According to r2SCAN+rVV10, a film of face-centered cubic Pd(110) on body-centered cubic Mo(110) has an ideal work of separation of 4.86 J m-2, a minimum interfacial distance of 2.54 Å and a work function difference (film minus the substrate) of 0.251 eV.